DFT results

MgPt$_{5}$P in P4/mmm | r²SCAN | energy above the convex hull 0.0 meV per atom | cohesive energy 5.43 eV/atom | density of states at the Fermi energy 0.39 per eV per atom | band value of the electronic specific heat coefficient 6.37 mJ/(mol K²) | density 16.09 g/cm^3 | ΔE$_{f}$ with SOC -0.603 eV/atom
Fe$_{2}$Nb$_{5}$VSe$_{20}$ in Pm | r2SCAN+rVV10 | energy above the convex hull 14 meV per atom | cohesive energy 4.39 eV/atom | density of states at the Fermi energy 0.31 per eV per atom | band value of the electronic specific heat coefficient 20.2 mJ/(mol K²) | density 6.00 g/cm^3
K$_{3}$Sc$_{2}$PaTe$_{6}$ in C2/m | r2SCAN+rVV10 | energy above the convex hull 19 meV per atom | cohesive energy 4.12 eV/atom | density of states at the Fermi energy 0.55 per eV per atom | band value of the electronic specific heat coefficient 15.6 mJ/(mol K²) | density 5.00 g/cm^3 | ΔE$_{f}$ with SOC -1.350 eV/atom
LaYSc$_{4}$ in Cmcm | r²SCAN | energy above the convex hull 100 meV per atom | cohesive energy 3.93 eV/atom | density of states at the Fermi energy 1.26 per eV per atom | band value of the electronic specific heat coefficient 17.82 mJ/(mol K²) | density 4.02 g/cm^3
Y$_{3}$Rh$_{4}$In in P4/mmm | r²SCAN | energy above the convex hull 23 meV per atom | cohesive energy 5.38 eV/atom | density of states at the Fermi energy 0.41 per eV per atom | band value of the electronic specific heat coefficient 7.76 mJ/(mol K²) | density 8.70 g/cm^3
Pt8Te in I4/mmm | r²SCAN | energy above the convex hull 118 meV per atom | cohesive energy 5.27 eV/atom | density of states at the Fermi energy 0.94 per eV per atom | band value of the electronic specific heat coefficient 19.98 mJ/(mol K²) | density 19.5 g/cm^3 | ΔE$_{f}$ with SOC 0.062 eV/atom
BaInBi$_{2}$ in P4/mmm | r2SCAN+rVV10 | energy above the convex hull 88 meV per atom | cohesive energy 3.05 eV/atom | density of states at the Fermi energy 0.41 per eV per atom | band value of the electronic specific heat coefficient 3.84 mJ/(mol K²) | density 8.54 g/cm^3 | ΔE$_{f}$ with SOC -0.591 eV/atom
CaMgPd$_{2}$Ge$_{2}$ in P$\bar{3}$m1 | r²SCAN | energy above the convex hull 10 meV per atom | cohesive energy 3.98 eV/atom | density of states at the Fermi energy 0.43 per eV per atom | band value of the electronic specific heat coefficient 6.12 mJ/(mol K²) | density 6.18 g/cm^3
Ca$_{4}$Au in Fdd2 | r²SCAN | energy above the convex hull 53 meV per atom | cohesive energy 2.70 eV/atom | density of states at the Fermi energy 0.73 per eV per atom | band value of the electronic specific heat coefficient 8.65 mJ/(mol K²) | density 3.09 g/cm^3 | ΔE$_{f}$ with SOC -0.357 eV/atom
Sr6Cr9O2S22 in R-3 | r²SCAN | energy above the convex hull 53 meV per atom | cohesive energy 4.32 eV/atom | density of states at the Fermi energy 0.54 per eV per atom | band value of the electronic specific heat coefficient 49.5 mJ/(mol K²) | density 3.56 g/cm^3
Ni$_{2}$Pt$_{3}$Ag in P4/mmm | r²SCAN | energy above the convex hull 26 meV per atom | cohesive energy 4.96 eV/atom | density of states at the Fermi energy 0.82 per eV per atom | band value of the electronic specific heat coefficient 11.58 mJ/(mol K²) | density 15.85 g/cm^3 | ΔE$_{f}$ with SOC -0.076 eV/atom
Pd2ZrTe4 in Cmcm | r²SCAN | energy above the convex hull 109 meV per atom | cohesive energy 3.84 eV/atom | density of states at the Fermi energy 0.27 per eV per atom | band value of the electronic specific heat coefficient 4.41 mJ/(mol K²) | density 7.81 g/cm^3 | ΔE$_{f}$ with SOC -0.553 eV/atom
YZr$_{2}$Cu$_{4}$Ge$_{4}$ in Immm | r²SCAN | energy above the convex hull 31 meV per atom | cohesive energy 4.81 eV/atom | density of states at the Fermi energy 0.38 per eV per atom | band value of the electronic specific heat coefficient 9.9 mJ/(mol K²) | density 7.57 g/cm^3
BaPd$_{2}$Ga in R$\bar{3}$m | r²SCAN | energy above the convex hull 17 meV per atom | cohesive energy 3.98 eV/atom | density of states at the Fermi energy 0.53 per eV per atom | band value of the electronic specific heat coefficient 5.00 mJ/(mol K²) | density 7.38 g/cm^3
Mg5Zn in P4/mmm | r²SCAN | energy above the convex hull 32 meV per atom | cohesive energy 1.68 eV/atom | density of states at the Fermi energy 0.41 per eV per atom | band value of the electronic specific heat coefficient 5.70 mJ/(mol K²) | density 2.48 g/cm^3
LaAg$_{2}$In in P6$_{3}$/mmc | r²SCAN | energy above the convex hull 35 meV per atom | cohesive energy 3.40 eV/atom | density of states at the Fermi energy 0.71 per eV per atom | band value of the electronic specific heat coefficient 6.64 mJ/(mol K²) | density 8.09 g/cm^3